Task: estimate the r²SCAN result for LiAsF6·H2O (space group Imma).
Answer: rms displacement along one axis at 298 K (Li) 0.145 Å, rms displacement along one axis at 298 K (H) 0.208 Å, rms displacement along one axis at 298 K (As) 0.108 Å, rms displacement along one axis at 298 K (O) 0.134 Å and rms displacement along one axis at 298 K (F) 0.156 Å

Q: What does r²SCAN give for Mg2PSe (space group Cmmm)?
A: The gap slope with pressure is 33.1 meV/GPa, the calculated gap slope with log volume is -1.95 eV, the calculated least direct gap slope with log volume is -1.82 eV and the hydrostatic bulk modulus is 58.8 GPa.